DFT results

r2SCAN linear response predicts that monoclinic VO2 (space group P21/c, #14) has a mean-field T_N from linear-response exchange constants of 177 K. PBE+U linear response, mean field gives AgFeSe2 (space group Pna21) (transition: Néel) a mean-field T_N from linear-response exchange constants of 973 K. r2SCAN linear response predicts that cubic CsFeO2 (space group Fd-3m, #227) has a mean-field T_N from linear-response exchange constants of 1784 K.